According to r²SCAN, rhombohedral Y2RuAl3 (R-3m) has an electrons per atom (filled shells, Y 4d) of 2.1, a band centre from the Fermi level (filled shells, Y 4d) of -2.05 eV, an electrons per atom (filled shells, Ru 4d) of 7.5, a band centre from the Fermi level (filled shells, Ru 4d) of -1.93 eV, an electrons per atom (filled shells, Al 3p) of 2.3 and a band centre from the Fermi level (filled shells, Al 3p) of -2.87 eV.
According to r2SCAN+U, Ba2CrNpO6 (Fm-3m) has a magnetisation of 0.081 T.
At the r²SCAN level, tetragonal SrIrGa6 (P4/mmm) shows an electrons per atom (filled shells, Ir 5d) of 8.1, a band centre from the Fermi level (filled shells, Ir 5d) of -2.77 eV, an electrons per atom (filled shells, Ga 4s) of 1.1, a band centre from the Fermi level (filled shells, Ga 4s) of -6.63 eV, an electrons per atom (filled shells, Ga 4p) of 2.2 and a band centre from the Fermi level (filled shells, Ga 4p) of -3.48 eV.
According to PET-OMat-S (machine-learned potential), monoclinic Y2ZrC3 (C2/m) has a highest zone-centre vibration of the computed cell of 536.7 cm⁻¹.
At the SG4 level, trigonal SnPbMg2Se2Te2 (P3m1) (1/1 superlattice) (remark: doubtful) shows an electron effective mass of 0.31 m_e.
According to optB88-vdW, a neutral Ga vacancy in MnRh3Ga2 (P-3m1) (36-atom cell, from the pure elements) (remark: doubtful: it includes the strain energy of another functional's geometry) has a formation energy of 2.49 eV.
At the r²SCAN level, tetragonal Sr3MgZn2 (P4/mmm) shows a mean interband ε2 from 800 to 2500 nm of 24.
At the r²SCAN level, Sc5Ni4Si6 (Immm) shows a shear modulus of 85.1 GPa, a Young's modulus of 211 GPa, a Poisson ratio of 0.24, a density of 4.57 g/cm³, a hydrostatic bulk modulus of 133 GPa and a universal anisotropy index of 0.05.